PBE+U predicts that Ag2MnAlF7 (Ima2) has a conventional cell volume of 610.7 Å³ and a number of formula units Z of 4.
r2SCAN predicts that Sr2CuF6 (Cmce) has a conventional cell volume (Z = 4) of 537.6 Å³ and a volume per atom of 14.93 Å³.
PET-OMat-S (machine-learned potential) gives Pt7Ni (Fm-3m) a cell volume (Z = 4) of 483.5 Å³.
PET-OMat-S (machine-learned potential) gives Ga2Al4PAs5 (P3m1) a unit cell volume of 277.7 Å³ and a number of atoms in the cell of 12.
r2SCAN predicts that NbRu3Si4 (R3) has a cell volume V (hexagonal axes) of 327.8 Å³ and a number of formula units Z of 3.
r2SCAN gives Sr2Y2Se5 (Pnnm) a volume of the conventional unit cell (Z = 4) of 1029 Å³.
OFR2 gives niobium pentafluoride (C2/m) a unit cell volume of 673.9 Å³ and a number of formula units Z of 8.
MACE-MPA-0+D3(BJ) (machine-learned potential) predicts that B3 magnesium selenide has a unit-cell volume (Z = 4) of 208.8 Å³.
r²SCAN+rVV10 predicts that Na8LiV4Mn3H24 (Pm-3m) has a unit-cell volume (40 atoms) of 405.2 Å³.
r2SCAN gives Cr6C2N (P-31m) a unit cell volume of 92.34 Å³ and a number of atoms in the cell of 9.
GFN1-xTB (tight binding) predicts that Ga2AlP3 (Cm) has a unit cell volume (24 atoms) of 530.5 Å³.
PBEsol predicts that Mg4CuTl (I422) has a volume of the unit cell of 249.6 Å³ and a number of formula units Z of 2.
r2SCAN predicts that hexagonal cesium magnesium chloride has a unit cell volume of 285.5 Å³ and a number of formula units Z of 2.
r2SCAN gives Sc2PdAgGa4 (Amm2) a unit-cell volume of 274.6 Å³ and a number of formula units Z of 2.
r2SCAN predicts that Y3IrCu2Al3 (P-62m) has a volume of the conventional unit cell of 173.6 Å³ and a number of formula units Z of 1.
r²SCAN+rVV10 predicts that In2Te5(I) (Cc) has a unit cell volume (Z = 4) of 982.0 Å³.
CAM-B3LYP gives CdHg6SeTe6 (Imm2) a unit cell volume (28 atoms) of 967.6 Å³.
PBEsol gives Pb2InO3F (P4/nmm) a unit cell volume (Z = 2) of 223.1 Å³.
PET-MAD-S 1.6 (machine-learned potential) gives GeSi3 (Cmcm) a conventional cell volume of 331.9 Å³ and a number of atoms in the cell of 16.
r²SCAN+rVV10 predicts that Tl2Bi2USe6 (C2/m) has a unit-cell volume of 696.1 Å³ and a number of atoms in the cell of 22.
PET-OMat-S (machine-learned potential) predicts that marcasite iron ditelluride has a unit cell volume of 127.6 Å³ and a number of atoms in the cell of 6.
HSE06 gives Zn4Hg4TeSSe6 (Pm) a unit cell volume of 423.7 Å³ and a number of formula units Z of 1.
PBE0 predicts that Nb4ReOs3 (Im-3m) has a volume of the unit cell (Z = 2) of 253.4 Å³.
r²SCAN+rVV10 gives Mg2SiSe4 (I-4) a cell volume of 352.4 Å³ and a number of atoms in the cell of 14.